Computed values

Formula  Space group  Method  Mobility of electrons at 300 K by AMSET [cm²/(V s)]  Peak power factor with electrons at 300 K by AMSET [μW/(cm K²)]  Seebeck coefficient with 10¹⁹ electrons per cm³ at 300 K by AMSET [μV/K]  Peak figure of merit with electrons at 300 K for an assumed lattice  Mobility of electrons at 300 K by AMSET along the second-best axis [cm²/(V s)]  Rate at which polar phonons scatter electrons in the pure crystal at 300 K [per ps]
Mg4SeTe3  P-4m2, No. 115  AMSET without the carriers' screening of phonons (r2SCAN's bands fitted to HSE06's, with spin-orbit coupling)  185  2.1  -125  0.06  183  38.2